DFT results

## SnSi5C4Ge2 in P3m1
PET-OMat-S (machine-learned potential) results
unit cell volume (12 atoms): 174.5 Å³

## Au2Ag3 in No. 166
DFT-PBEsol results
unit cell volume (hexagonal axes, Z = 3): 251.2 Å³